At the r2SCAN level, CaFeB4 [Cmmm] shows a V/N of 9.4 Å^3/atom. According to r2SCAN, Co1 Cu1 [Pm-3m] has a V/N of 11.2 Å^3/atom. At the PBEsol level, Ag1 Cs4 Cu3 [Pmm2] ((001) biaxial strain, ε = +1%) shows a V/N of 37.7 Å^3/atom. According to r2SCAN, Ti3 Zn1 [P6_3/mmc] (spin polarization neglected) has a V/N of 16.1 Å^3/atom.